Formula & Space group & System & Method & Result \\
\hline
lanthanum iron oxide (La$_{2}$Fe$_{2}$O$_{7}$) & #227 & - & r²SCAN+U & ω$_{p}$ 2.16 eV; Fermi-surface rms average of v$_{F}$ 3.71 ×10⁵ m/s; ρλ 41.3 ×10⁻¹⁶ Ω m²; degree of spin polarization of the current 100 % \\
titanium vanadium oxide (TiV$_{3}$O$_{8}$) & #1 & 600 K & r²SCAN+U & a-axis lattice thermal conductivity of a single 100 nm grain 4.0 W/m·K; intragranular κ$_{lat}$ along the b axis (grain size 100 nm) 3.1 W/m·K; grain-interior phonon thermal conductivity parallel to c at 100 nm grain size 3.2 W/m·K \\